Q: What does DFT (r2SCAN) give for TiPtGa2 in P4/mmm?
A: The unscreened plasma energy of free electrons is 5.11 eV, the least unscreened plasma energy over polarisations is 4.67 eV, the lowest plasmon is 16.40 eV, the sunlight absorbed by an opaque piece is 43 %, the daylight through a 10 nm film is 25 % and the width of hyperbolic range is 0.00 eV.

Q: What does DFT (r2SCAN) give for SrPd2SnAs in P4/nmm?
A: The unscreened plasma energy of free electrons is 4.81 eV, the least unscreened plasma energy over polarisations is 2.89 eV, the lowest plasmon is 11.71 eV, the plasmonic quality −ε1/ε2 at 633 nm is 0.75, the sunlight absorbed by an opaque piece is 37 % and the daylight through a 10 nm film is 44 %.